Computed values

According to r2SCAN+rVV10 with HSE06 band edges, tetragonal AlInP₂ (001) [zincblende (100)] covered by orthorhombic barium metasilicate (001) has a valence band discontinuity ΔEv (positive if higher in the film) of -3.02 eV and a conduction band discontinuity ΔEc (positive if higher in the film) of 1.26 eV.
At the HSE06 hybrid DFT level, tetragonal InGaSb₂ (100) [zincblende (110)] covered by cubic indium antimonide (110), lattice match 3 (remark: this method missed its lab check) shows a valence band discontinuity ΔEv (positive if higher in the film) of -0.05 eV and a conduction band discontinuity ΔEc (positive if higher in the film) of -0.08 eV.
At the r2SCAN+rVV10 with HSE06 band edges level, I-42d CuAlSe2(110) on R-3m RbTbSe2(10-11) (remark: 4f levels left out) shows a valence band discontinuity ΔEv (positive if higher in the film) of -0.276 eV and a conduction band discontinuity ΔEc (positive if higher in the film) of -0.505 eV.
At the r2SCAN+rVV10 with HSE06 band edges level, cubic lithium sulfide (110) covered by cubic lutetium titanate (110) shows a valence band discontinuity ΔEv (positive if higher in the film) of -1.67 eV and a conduction band discontinuity ΔEc (positive if higher in the film) of -1.72 eV.